Simulation summary

When TlCu4S3 (P4/mmm) is calculated with r2SCAN, the plasma frequency is 2.22 eV, the rms Fermi velocity is 2.78 ×10⁵ m/s, the resistivity times mean free path is 28.4 ×10⁻¹⁶ Ω m², the lowest plasma frequency is 1.23 eV, the highest plasma frequency is 2.58 eV and the resistivity times mean free path along best axis is 21.5 ×10⁻¹⁶ Ω m².
We ran r2SCAN on TiNi12Sn3 (P4/mmm) and found that its plasma frequency is 1.99 eV, its rms Fermi velocity is 1.98 ×10⁵ m/s, its resistivity times mean free path is 29.2 ×10⁻¹⁶ Ω m², its lowest plasma frequency is 1.74 eV, its highest plasma frequency is 2.11 eV and its resistivity times mean free path along best axis is 26.8 ×10⁻¹⁶ Ω m².
When Pa6P2Te3S (C2/m) is calculated with r²SCAN+rVV10, the plasma frequency is 2.70 eV, the rms Fermi velocity is 2.11 ×10⁵ m/s, the resistivity times mean free path is 14.8 ×10⁻¹⁶ Ω m², the lowest plasma frequency is 2.04 eV, the highest plasma frequency is 3.00 eV and the resistivity times mean free path along best axis is 12.0 ×10⁻¹⁶ Ω m².
When L12 VPd3 is calculated with r2SCAN, the plasma frequency is 3.67 eV, the rms Fermi velocity is 2.76 ×10⁵ m/s and the resistivity times mean free path is 11.2 ×10⁻¹⁶ Ω m².
When MnSnSb (Fmmm) is calculated with r2SCAN, the plasma frequency is 4.10 eV, the rms Fermi velocity is 5.23 ×10⁵ m/s, the resistivity times mean free path is 16.8 ×10⁻¹⁶ Ω m², the lowest plasma frequency is 3.64 eV, the highest plasma frequency is 4.48 eV and the resistivity times mean free path along best axis is 15.6 ×10⁻¹⁶ Ω m².
We ran r2SCAN on Zr2Mo2C3 (C2/m) and found that its plasma frequency is 3.92 eV, its rms Fermi velocity is 4.27 ×10⁵ m/s, its resistivity times mean free path is 14.7 ×10⁻¹⁶ Ω m², its lowest plasma frequency is 3.58 eV, its highest plasma frequency is 4.28 eV and its resistivity times mean free path along best axis is 12.7 ×10⁻¹⁶ Ω m².
When Zr2RuIn (P2/m) is calculated with r2SCAN, the plasma frequency is 3.35 eV, the rms Fermi velocity is 3.59 ×10⁵ m/s, the resistivity times mean free path is 16.8 ×10⁻¹⁶ Ω m², the lowest plasma frequency is 2.77 eV, the highest plasma frequency is 3.89 eV and the resistivity times mean free path along best axis is 13.6 ×10⁻¹⁶ Ω m².
When Pu2RhCu3 (R-3m) is calculated with r2SCAN, the plasma frequency is 2.30 eV, the rms Fermi velocity is 2.07 ×10⁵ m/s, the resistivity times mean free path is 21.5 ×10⁻¹⁶ Ω m², the lowest plasma frequency is 2.03 eV, the highest plasma frequency is 2.43 eV and the resistivity times mean free path along best axis is 19.8 ×10⁻¹⁶ Ω m².
When V3Rh7 (C2/m) is calculated with r2SCAN, the plasma frequency is 4.02 eV, the rms Fermi velocity is 3.41 ×10⁵ m/s, the resistivity times mean free path is 11.4 ×10⁻¹⁶ Ω m², the lowest plasma frequency is 3.44 eV, the highest plasma frequency is 4.30 eV and the resistivity times mean free path along best axis is 9.75 ×10⁻¹⁶ Ω m².
When La2RhAuZn (P2_1/m) is calculated with r2SCAN, the plasma frequency is 2.88 eV, the rms Fermi velocity is 3.64 ×10⁵ m/s, the resistivity times mean free path is 22.9 ×10⁻¹⁶ Ω m², the lowest plasma frequency is 2.27 eV, the highest plasma frequency is 3.26 eV and the resistivity times mean free path along best axis is 19.0 ×10⁻¹⁶ Ω m².
When Hf2FeCo2 (Immm) is calculated with r2SCAN, the plasma frequency is 2.83 eV, the rms Fermi velocity is 2.45 ×10⁵ m/s, the resistivity times mean free path is 16.3 ×10⁻¹⁶ Ω m², the lowest plasma frequency is 2.39 eV, the highest plasma frequency is 3.47 eV and the resistivity times mean free path along best axis is 11.1 ×10⁻¹⁶ Ω m².
When MgAu7Al2 (I4/mmm) is calculated with r2SCAN, the plasma frequency is 7.28 eV, the rms Fermi velocity is 11.5 ×10⁵ m/s, the resistivity times mean free path is 11.1 ×10⁻¹⁶ Ω m², the lowest plasma frequency is 6.89 eV, the highest plasma frequency is 7.46 eV and the resistivity times mean free path along best axis is 10.5 ×10⁻¹⁶ Ω m².